DFT results

## V₂MnTe₆ in C2/m
r2SCAN+rVV10 results
orbital-resolved DOS at E_F for Mn 3d (eV⁻¹ per Mn atom): 0.10
orbital-resolved DOS at E_F for V 3d (eV⁻¹ per V atom): 1.13
orbital-resolved DOS at E_F for Te 5s (eV⁻¹ per Te atom): 0.005
orbital-resolved DOS at E_F for Te 5p (eV⁻¹ per Te atom): 0.28

## Cu₈Mg₃Ge in R3m
r²SCAN results
orbital-resolved DOS at E_F for Cu 3d (eV⁻¹ per Cu atom): 0.11
orbital-resolved DOS at E_F for Ge 4s (eV⁻¹ per Ge atom): 0.038
orbital-resolved DOS at E_F for Ge 4p (eV⁻¹ per Ge atom): 0.71